{"compound": "cubic IrNiY₂", "space_group": "Fm-3m, No. 225", "system": "Hf(Y) center, 1 in 16", "method": "DFT (PBEsol)", "substitutional energy [eV]": -0.2}
{"compound": "AgTeSe3", "space_group": "C2/m", "method": "HSE06 with spin–orbit coupling", "undoped electrical conductivity over relaxation time along the best-conducting direction at 300 K [×10¹⁸ per Ω m s]": 0.16, "undoped electrical conductivity over relaxation time along the best-conducting direction at 600 K [×10¹⁸ per Ω m s]": 2.1, "undoped electrical conductivity over relaxation time along the best-conducting direction at 900 K [×10¹⁸ per Ω m s]": 6.5, "σ/τ (no doping, second principal direction, T = 300 K) [×10¹⁸ per Ω m s]": 0.081, "σ/τ (no doping, second principal direction, T = 600 K) [×10¹⁸ per Ω m s]": 1.1, "σ/τ (no doping, second principal direction, T = 900 K) [×10¹⁸ per Ω m s]": 2.8}
{"compound": "hexagonal AlAsN₂Zr₄", "space_group": "P-6m2, No. 187", "method": "PET-MAD-S 1.6 (machine-learned potential)", "arithmetic mean of the Voigt and Reuss shear moduli [GPa]": 98.94, "aggregate Young's modulus Y (VRH) [GPa]": 241.4, "elastic stiffness c11 [GPa]": 252.4, "elastic stiffness c12 [GPa]": 62.88, "elastic stiffness c13 [GPa]": 105.1, "elastic stiffness c33 [GPa]": 245.2}
{"compound": "tetragonal Al₂Au₂Y", "space_group": "I4/mmm, No. 139", "method": "PET-MAD-S 1.6 (machine-learned potential)", "lowest q = 0 optical phonon frequency ν_opt (minus sign if imaginary) [cm-1]": 71.25}
{"compound": "rhombohedral Al₂SeY₂", "space_group": "R-3m, No. 166", "system": "on the lattice of Y2Ga2Se", "method": "hybrid DFT (HSE06)", "mean density of states in a window of roughly ±0.2 eV centred on E_F [states/eV per atom]": 0.256}
{"compound": "triclinic FeMgO₁₄P₄V", "space_group": "P1, No. 1", "method": "r2SCAN+U", "spin splitting between the valence band edges [eV]": 1.67, "width of the fully spin-polarized energy window above the CBM [eV]": 1.93}
{"compound": "monoclinic CrF₅Li₂O", "space_group": "Cm, No. 8", "method": "PBEsol+SOC", "magnetization M [μB per atom]": 0.1}
{"compound": "K3MgPu2O9", "space_group": "P-3m1", "method": "hybrid DFT (HSE06)", "calculated smallest direct band-gap energy E_g,dir [eV]": 2.42}
{"compound": "rhombohedral LuNaS₂", "space_group": "R-3m, No. 166", "system": "+3% biaxial strain in the (0001) plane", "method": "DFT (PBEsol)", "calculated band gap [eV]": 2.3}
{"compound": "trigonal AuBi₂Ni", "space_group": "P-3m1, No. 164", "method": "DFT-LDA", "B_0 [GPa]": 105}
{"compound": "orthorhombic AuKTe", "space_group": "Pmma, No. 51", "method": "hybrid DFT (HSE06)", "calculated smallest direct band-gap energy E_g,dir [eV]": 1.25, "calculated band-gap energy (incl. SOC) [eV]": 1.13, "calculated minimum direct band gap with spin-orbit coupling [eV]": 1.13}
{"compound": "monoclinic AlGaIn₂S₄", "space_group": "C2, No. 5", "method": "N12-SX", "calculated E_g^dir [eV]": 1.400}